Calculated properties

AlIr$_{5}$La$_{2}$B$_{2}$ (P4/mbm, No. 127) by r2SCAN meta-GGA → reflectance at 450 nm 44 %, reflectance at 550 nm 47 %, reflectance at 633 nm 48 %, reflectance at 650 nm 48 %
Na3PaSn2Se6 (C2/m) by r²SCAN+rVV10 shifted to the HSE06 gap → n(589 nm, E ⊥ ab) 2.74, refractive index n along [100] at λ = 589 nm 3.45, b-axis refractive index at 589 nm 3.45
AlF$_{3}$(10-11)/CaCO$_{3}$(0001) heterointerface, fit 2 by r²SCAN+rVV10 with HSE06 band edges → E$_{v}$(AlF$_{3}$) - E$_{v}$(CaCO$_{3}$) -3.79 eV, E$_{c}$(AlF$_{3}$) - E$_{c}$(CaCO$_{3}$) -0.177 eV
Cd$_{2}$RbCs$_{3}$F$_{9}$ (P-3m1, No. 164) by r2SCAN meta-GGA → resistivity–mean free path product along the worst axis 126 ×10⁻¹⁶ Ω m², spin polarization P of the electric current -100 %
Zn4Se3S (R3m) by r²SCAN+rVV10 → compression modulus 71 GPa
KCdSbCl6 (P312), (11-20) surface, 10.3 Å film by HSE06 hybrid DFT → E$_{vac}$ − E$_{VBM}$ 7.60 eV
ReDy$_{3}$O$_{7}$ (C222$_{1}$, No. 20) by HSE06 hybrid DFT (remark: 4f levels left out) → theoretical minimum direct energy gap 1.86 eV
Ta2Co2GaSb (I-42d) by r²SCAN shifted to the HSE06 gap → theoretical absorption onset relative to the band gap 0.37 eV, absorption threshold for vertical transitions at α = 10 μm⁻¹ 2.11 eV, 589 nm absorption coefficient due to k-conserving transitions 9.9 per μm, ideal solar cell efficiency η (thickness L = 0.5 μm, direct absorption) 23.1 %
WNb$_{2}$Ta (Fm-3m, No. 225) by r2SCAN meta-GGA → plasma energy 8.50 eV, √⟨v_F²⟩ 6.92 ×10⁵ m/s, ρ·λ 4.98 ×10⁻¹⁶ Ω m²
C$_{6}$H$_{7}$BrO$_{4}$ (P-1, No. 2) by r²SCAN+rVV10 → electron effective mass at 5° from the b axis 3.4 m_e, m$_{e}$* at 5° from the (100) plane normal 6.0 m_e, electron effective mass at 2° from c* 46 m_e
Bi$_{2}$AuLiSe$_{4}$ (P2/m, No. 10) by PET-OMat-S (machine-learned potential) → wavenumber of the lowest-lying optical phonon at the Brillouin zone centre (negative if imaginary) -84.57 cm⁻¹
inverse perovskite Ba3PbO (Pm-3m) by r²SCAN+rVV10 → percentage of solar radiation absorbed by an opaque slab 60 %, VLT (10 nm film) 35 %, average interband dielectric loss factor ε″ over the 800–2500 nm band 12